Computed values

Q: What does DFT (PBEsol) give for ordered In0.25Al0.75As (space group P-43m, no. 215) (uniaxial strain ∥ [001]: -0.8%)?
A: The E_strain is 0.311 meV/atom and the uniaxial stress (+ tensile, − compressive) is -0.505 GPa.